formula & symmetry & method & result \\
\hline
rutile tungsten dioxide & P42/mnm & GGA-PBE & unit cell volume (6 atoms) 66.77 Å³ \\
titanium monosilicide (TiSi) & Pnma & r²SCAN & conventional cell volume 236.0 Å³; number of formula units Z 8 \\
AgCuAl2S2Te2 & C2 & LDA & cell volume V (Z = 2) 367.5 Å³; volume per atom 22.97 Å³ \\
GaB3P4 & P-43m & GGA-PBEsol & cell volume (8 atoms) 108.0 Å³ \\
Mg2NiAu4 & I4/mmm & r²SCAN & unit cell volume 242.5 Å³; number of formula units Z 2; volume per atom 17.32 Å³ \\
C3Si7 & Imm2 & GGA-PBE & unit cell volume (20 atoms) 273.7 Å³ \\
wurtzite-derived magnesium germanium nitride & - & r2SCAN+rVV10 & cell volume (16 atoms) 186.7 Å³ \\
CuNiO2 & C2/m & r2SCAN+U & unit cell volume (8 atoms) 76.96 Å³; volume per atom 9.620 Å³ \\
LiCuIn2Se2S2 & C2 & r2SCAN-L & unit cell volume (16 atoms) 378.4 Å³; volume per atom 23.65 Å³ \\
Rb2Rh(NO3)5·H2O & P-1 & r²SCAN & volume of the unit cell 691.6 Å³; number of atoms in the cell 52 \\
CaCu5-type YCu5 & P6/mmm & PET-OMAD-S (machine-learned potential) & unit cell volume 85.71 Å³; number of formula units Z 1 \\
Sr5Si2P & I4/mcm & r²SCAN & unit cell volume 988.5 Å³; number of atoms in the cell 32 \\